PBEsol+DMFT at 600 K run on alpha-Sr2VO4 [I4/mmm], double counting: following, kelvin: 600 finished: magnetic ions' share of the states at the poorer edge of the gap by DMFT, taken as 0 if there is no gap or a wide band sets it = 0.0 %
r²SCAN+rVV10 run on BaSrTeF2 [P4/nmm] finished: density = 5.32 g/cm³, energy above competing phases = 34 meV/atom, cohesive energy = 5.07 eV/atom
r²SCAN+rVV10 run on diamond cubic Si [#227] finished: density = 2.32 g/cm³, energy above competing phases = 0 meV/atom, cohesive energy = 4.82 eV/atom [measured: density = 2.33 g/cm³ (cubic, 298 K), cohesive energy = 450 kJ/mol, or 4.66 eV per atom (enthalpy of sublimation)]
HSE06, on r²SCAN+rVV10's cells run on MgSnAsP [#24] finished: HSE06 gap's slope with the logarithm of the volume = -5.35 eV, HSE06 gap's slope with pressure = 90.1 meV per GPa
r2SCAN run on indium tin fluoride InSn2F5 [#2] finished: energy above competing phases = 60 meV/atom
r²SCAN+D4 run on AgGeTeI [#31] finished: density = 5.83 g/cm³
r2SCAN run on yttrium copper telluride YCuTe2 [#62] finished: density = 5.95 g/cm³, energy above competing phases = 38 meV/atom, cohesive energy = 4.19 eV/atom
r2SCAN run on copper tantalum niobium sulfide Cu6TaNbS8 [#216] finished: formation energy = -0.72 eV/atom
r²SCAN+rVV10 run on lithium rhenium oxide Li2ReO3 [#167] finished: density = 7.90 g/cm³, energy above competing phases = 116 meV/atom, cohesive energy = 5.18 eV/atom
MACE-MPA-0 (machine-learned potential) run on vanadium tantalum niobium carbide VTaNbC3 [#156] finished: lowest optical phonon at the zone centre (negative if imaginary) = 111.8 cm⁻¹
r2SCAN run on Mg-Au-Ga compound MgAuGa [#216] finished: formation energy = -0.43 eV/atom
r²SCAN+rVV10 run on K2SeS2 [#36] (remark: without LO-TO splitting) finished: highest zone-center phonon = 375 cm-1
LDA run on gallium indium nitride Ga2InN3 [#156] finished: volume = 12.5 Å³/atom
r2SCAN run on calcium platinum silicide CaPtSi3 [#107] finished: density = 6.03 g/cm³, energy above competing phases = 12 meV/atom, cohesive energy = 5.04 eV/atom, states at Fermi level = 0.27 per eV per atom
r2SCAN run on monazite-type CaSeO4 [#14] finished: density = 3.87 g/cm³, energy above competing phases = 8 meV/atom, cohesive energy = 4.47 eV/atom [measured: CaSeO4 (tetragonal, I41/a): density = 3.93 g/cm³]
PBEsol run on HfZrSe2Te2 [Pm], sheet, 2 layers finished: calculated band gap = 0.00 eV